{"compound": "Sm2Pt2O7", "space_group": "Fd-3m", "method": "r²SCAN", "unit-cell volume [Å³]": 1105, "number of atoms in the cell": 88}
{"compound": "Cd6S5Te", "space_group": "R3, #146", "method": "PET-OMat-S+D3(BJ) (machine-learned potential)", "unit-cell volume (hexagonal axes) [Å³]": 957.9, "number of atoms in the cell": 36}
{"compound": "valentinite (diantimony trioxide)", "method": "HSE", "unit cell volume [Å³]": 357.0, "number of atoms in the cell": 20}
{"compound": "ordered Sr0.5Ca1.5As", "space_group": "Immm, #71", "method": "r²SCAN", "unit cell volume (12 atoms) [Å³]": 344.2, "volume per atom [Å³]": 28.68}
{"compound": "Co3Ru3TaTi", "space_group": "P-4m2, #115", "method": "r²SCAN", "unit-cell volume [Å³]": 103.5, "number of formula units Z": 1}
{"compound": "Nb2Ru3Ta", "space_group": "P4/mmm, #123", "method": "PET-OMAD-S (machine-learned potential)", "unit cell volume [Å³]": 92.96, "number of formula units Z": 1}
{"compound": "lithium orthothiosilicate", "space_group": "Cmcm, #63", "method": "r2SCAN+rVV10", "unit cell volume (36 atoms) [Å³]": 643.0}
{"compound": "GeK2O4Zn", "space_group": "I-4, #82", "method": "BEEF-vdW", "conventional cell volume [Å³]": 258.8, "number of atoms in the cell": 16}
{"compound": "ordered NiGa0.25Al1.75", "space_group": "R3m, #160", "method": "GGA-PBEsol", "unit cell volume (hexagonal axes, 36 atoms) [Å³]": 534.5}
{"compound": "zinc blende Si0.5Ge0.5", "space_group": "F-43m, #216", "method": "r²SCAN", "volume of the unit cell (8 atoms) [Å³]": 171.6, "volume per atom [Å³]": 21.45}
{"compound": "1T-zirconium disulphide", "method": "PET-OMAD-S+D3(BJ) (machine-learned potential)", "unit cell volume [Å³]": 61.28, "number of formula units Z": 1}
{"compound": "B2Mo3Si", "space_group": "I-4m2, #119", "method": "r²SCAN", "volume of the unit cell (24 atoms) [Å³]": 275.8}
{"compound": "AsIn6P4Sb", "space_group": "Cm, #8", "method": "Hartree-Fock", "volume of the unit cell (24 atoms) [Å³]": 687.5}
{"compound": "MgZnO2", "space_group": "P-6m2", "method": "PET-OMAD-S (machine-learned potential)", "unit-cell volume [Å³]": 44.74, "number of formula units Z": 1}
{"compound": "Al4S2SeTe3", "space_group": "P1, #1", "method": "r²SCAN", "cell volume (10 atoms) [Å³]": 283.7, "volume per atom [Å³]": 28.37}
{"compound": "CdCu2MgO4", "space_group": "Pm, #6", "method": "PET-OMat-S (machine-learned potential)", "unit cell volume [Å³]": 102.6, "number of atoms in the cell": 8}
{"compound": "molybdenum diphosphide", "space_group": "C2/m, #12", "method": "PET-OMat-S (machine-learned potential)", "conventional cell volume (12 atoms) [Å³]": 176.6}
{"compound": "Cd2SeTe", "space_group": "R3m, #160", "method": "r2SCAN+rVV10", "volume of the conventional unit cell (hexagonal axes) [Å³]": 377.0, "number of formula units Z": 3}
{"compound": "IrRbS2", "space_group": "R-3m, #166", "method": "r²SCAN", "unit cell volume (hexagonal axes, 12 atoms) [Å³]": 253.7}
{"compound": "titanium monoaluminide", "space_group": "I41/amd, #141", "method": "GGA-PBEsol", "cell volume [Å³]": 127.6, "number of formula units Z": 4}
{"compound": "Cu2ZnI4", "space_group": "P-42m", "method": "OFR2", "unit-cell volume (7 atoms) [Å³]": 208.2}
{"compound": "Al3NAs2", "space_group": "I-4m2", "method": "PET-OMat-S+D3(BJ) (machine-learned potential)", "cell volume (12 atoms) [Å³]": 211.3}
{"compound": "KIBr2", "space_group": "P4/mmm", "method": "r2SCAN+rVV10", "conventional cell volume [Å³]": 156.5, "number of atoms in the cell": 4}
{"compound": "cubic double perovskite barium yttrium niobate", "method": "r2SCAN+rVV10", "volume of the unit cell [Å³]": 600.0, "number of formula units Z": 4}